Calculated properties

| compound | symmetry | method | result |
|---|---|---|---|
| cubic HfFe₂ | No. 227 | DFT (PBEsol) | unit-cell volume (Z = 8) 324.6 Å³ |
| monoclinic SrCa₃Ru₂Ga₂ | No. 8 | DFT (PBEsol) | unit-cell volume 913.7 Å³; number of formula units Z 4; volume per atom 28.55 Å³ |
| hexagonal Ag₅Sn | No. 189 | DFT (r2SCAN) | unit-cell volume (6 atoms) 109.4 Å³ |
| antifluorite K₂S | - | DFT (PBE) | unit-cell volume 411.0 Å³; number of formula units Z 4; volume per atom 34.25 Å³ |
| C4N5S3 | P-1 | rVV10 | unit-cell volume 325.2 Å³; number of formula units Z 2 |
| rhombohedral Rb₄CdPu₃S₈ | No. 166 | r2SCAN+rVV10 | unit-cell volume (hexagonal axes, 48 atoms) 1318 Å³ |
| antifluorite K₂OsBr₆ | - | DFT (PBE) | unit-cell volume 1170 Å³; number of formula units Z 4 |
| rhombohedral SiSn | No. 160 | PET-OMat-S (machine-learned potential) | unit-cell volume (hexagonal axes, 30 atoms) 835.7 Å³; volume per atom 27.86 Å³ |
| orthorhombic Zr₄Cu₄HgGe | No. 65 | SevenNet-0 (machine-learned potential) | unit-cell volume (Z = 2) 346.7 Å³; volume per atom 17.34 Å³ |
| cubic Li₂MnSn | No. 216 | DFT (r2SCAN) | unit-cell volume 281.0 Å³; number of formula units Z 4; volume per atom 17.56 Å³ |
| Lu6Os7Ga16 | Fm-3m | DFT (r2SCAN) | unit-cell volume (116 atoms) 1953 Å³; volume per atom 16.84 Å³ |
| monoclinic Hf₃Si₃N₈ | No. 6 | DFT (PBEsol) | unit-cell volume (14 atoms) 181.6 Å³ |
| tetragonal Ba₅Zr₂Ti₂NbN₁₀ | No. 75 | r2SCAN+rVV10 | unit-cell volume 675.2 Å³; number of formula units Z 2 |
| monoclinic Hf₃Nb₃C₂N₄ | No. 12 | DFT (r2SCAN) | unit-cell volume 272.4 Å³; number of atoms in the cell 24; volume per atom 11.35 Å³ |
| LiMgPdSn | F-43m | PET-OMAD-S (machine-learned potential) | unit-cell volume 265.2 Å³; number of formula units Z 4 |
| cubic Ta₃Sb | No. 223 | DFT (r2SCAN) | unit-cell volume (8 atoms) 146.3 Å³ |
| rhombohedral Ti₄Ga₂C₃ | No. 166 | DFT (r2SCAN) | unit-cell volume (hexagonal axes) 345.3 Å³; number of atoms in the cell 27; volume per atom 12.79 Å³ |
| KHg2Sn2 | I4/mmm | DFT (PBE) | unit-cell volume 315.5 Å³; number of formula units Z 2; volume per atom 31.55 Å³ |
| orthorhombic Ca₂CdPBi | No. 36 | DFT (r2SCAN) | unit-cell volume (Z = 4) 542.8 Å³ |
| cubic In | No. 229 | DFT (r2SCAN) | unit-cell volume (2 atoms) 53.37 Å³ |
| rocksalt GeS | - | DFT-LDA | unit-cell volume (8 atoms) 147.8 Å³ |
| orthorhombic ScIr₂AuB₂ | No. 65 | hybrid DFT (HSE06) | unit-cell volume (Z = 2) 162.3 Å³ |
| rhombohedral Ba₃Mg₂CdB₃O₉F₃ | No. 146 | DFT (PBE) | unit-cell volume (hexagonal axes, 63 atoms) 910.6 Å³ |
| rocksalt TiC | - | DFT (r2SCAN) | unit-cell volume (Z = 4) 81.05 Å³ |